[r²SCAN] V3NiH8 [Pm-3m, no. 221]: magnetic moment = 1.73 μB/formula unit
[PBE] rocksalt ScAs [Fm-3m, no. 225]: net magnetic moment per formula unit = 0.00 μB
[HSE06] MgTiCu2 [P4/mmm, no. 123] (remark: other calculations of this phase find no net moment): net moment = 0.92 μB/formula unit
[rev-vdW-DF2] Sc2TiS5 [C2/m, no. 12]: magnetic moment = 0.00 μB per formula unit
[r²SCAN+rVV10] Ba2ThP2S [P-3m1, no. 164]: magnetic moment per formula unit = 0.00 μB
[PBEsol] YMn2Co2 [I4/mmm, no. 139] (remark: not the ground state): total magnetic moment per formula unit = 5.13 μB
[r²SCAN+rVV10] LaMgAsS4 [C2, no. 5]: total spin moment = 0.00 μB/formula unit
[r²SCAN] La2Cd3Sn3O12 [P1, no. 1]: net magnetic moment = 0.00 μB/formula unit
[r²SCAN] MgCu4Sn-type LaMgNi4 (remark: the magnetic order is undecided): magnetic moment per formula unit = 0.7 μB
[PBEsol] VSe [P63/mmc, no. 194] (remark: not the ground state): total magnetic moment = 1.99 μB per formula unit
[PBE] ErPdPt2 [P4/mmm] (remark: 4f moments left out): magnetic moment = 0.00 μB/formula unit
[rev-vdW-DF2] ZrMo8O26 [P-1, no. 2]: total magnetic moment = 0.00 μB/formula unit